* cubic antiperovskite Ca3SnO: r2SCAN+D3(BJ) cell volume V (Z = 1) 109.8 Å³
* CsPbBr2Cl [Cmc21]: r2SCAN+SOC cell volume (Z = 4) 739.8 Å³
* Ba2IrVS6 [P-3m1]: r2SCAN+rVV10 unit cell volume 220.3 Å³, number of atoms in the cell 10, volume per atom 22.03 Å³
* CsGeClF2 [P21/m]: r2SCAN+rVV10 cell volume 249.8 Å³, number of atoms in the cell 10
* La4FeSb2S10 [Pbcm]: RPBE volume of the conventional unit cell 1598 Å³, number of atoms in the cell 68
* HgSi2O5 [P4/ncc]: DFT-r2SCAN conventional cell volume 1106 Å³, number of atoms in the cell 64
* Lu5Mn2C7 [Cmmm]: DFT-PBE unit cell volume 359.5 Å³, number of formula units Z 2
* orthorhombic DyAlO3: DFT-PBEsol volume of the conventional unit cell 202.9 Å³, number of atoms in the cell 20
* K3Au5Pb [Imma]: DFT-r2SCAN volume of the unit cell 954.0 Å³, number of formula units Z 4
* MgSiSe3 [R-3]: SevenNet-0 (machine-learned potential) unit cell volume (hexagonal axes, Z = 6) 653.4 Å³
* LiGaTaP3 [Ama2]: DFT-PBEsol conventional cell volume (24 atoms) 381.8 Å³, volume per atom 15.91 Å³
* B8O9S3 [P1]: DFT-PBE cell volume V 664.8 Å³, number of atoms in the cell 20
* Cs6Rb2AuTl6In5 [R-3c]: r2SCAN+rVV10 unit-cell volume (hexagonal axes, 120 atoms) 5027 Å³
* LaGa2Sb [P4/mmm]: r2SCAN+SOC volume of the conventional unit cell 96.73 Å³, number of formula units Z 1, volume per atom 24.18 Å³
* CdZnHf2O6 [R3]: DFT-PBEsol cell volume V (hexagonal axes) 364.3 Å³, number of formula units Z 3
* Sr2V2O7 [Cmcm]: DFT-r2SCAN volume of the conventional unit cell (44 atoms) 524.8 Å³
* Cs4CdBi2 [R-3m]: r2SCAN+rVV10 conventional cell volume (hexagonal axes, 21 atoms) 1184 Å³
* FeCoPd2Ni5 [Cm]: r2SCAN+rVV10 unit cell volume (18 atoms) 209.7 Å³, volume per atom 11.65 Å³
* BaMgPt2In [F222]: mBEEF volume of the unit cell 464.2 Å³, number of atoms in the cell 20, volume per atom 23.21 Å³
* RhCoAl2 [Fm-3m]: DFT-HSE06 unit cell volume (16 atoms) 195.0 Å³, volume per atom 12.19 Å³
* KAg2SbS3 [P-1]: vdW-DF3-opt2 conventional cell volume (28 atoms) 677.9 Å³, volume per atom 24.21 Å³
* TiRuTe [F-43m]: DFT-PBEsol conventional cell volume (12 atoms) 222.8 Å³, volume per atom 18.57 Å³
* LaRu2Si [Pnma]: r2SCAN+rVV10 unit cell volume (16 atoms) 280.0 Å³
* SrZn2As2 [I4/mmm]: BEEF-vdW unit cell volume 227.2 Å³, number of atoms in the cell 10, volume per atom 22.72 Å³
* Sr2NiH2O2 [I4/mmm]: DFT-r2SCAN unit cell volume (14 atoms) 168.6 Å³, volume per atom 12.04 Å³
* KYSe2 [R3m]: DFT-r2SCAN unit cell volume (hexagonal axes, 12 atoms) 352.0 Å³
* BaCoCu2O4 [P4/mmm]: DFT-r2SCAN conventional cell volume 118.0 Å³, number of formula units Z 1
* Mo2GeSi3 [P4/mmm]: PET-OMAD-S (machine-learned potential) unit cell volume 163.8 Å³, number of formula units Z 2
* Fe2Ge3 [P-4c2]: optB88-vdW unit cell volume (Z = 4) 276.6 Å³, volume per atom 13.83 Å³
* ordered SnS0.5Se0.5 [R-3m]: PW91 unit-cell volume (hexagonal axes) 323.6 Å³, number of atoms in the cell 12
* Ca5STe4 [I-4m2]: DFT (LDA) volume of the unit cell 698.8 Å³, number of formula units Z 2, volume per atom 34.94 Å³
* ZnRe3N6 [P63/mcm]: DFT-r2SCAN unit-cell volume (20 atoms) 223.8 Å³